First-principles data

Formula; Space group; Method; Reflectance trough wavelength [nm]; Reflectance at the local minimum of the reflection spectrum [%]
Mg3PtAl3Si2; P-62m; r2SCAN meta-GGA; 480; 52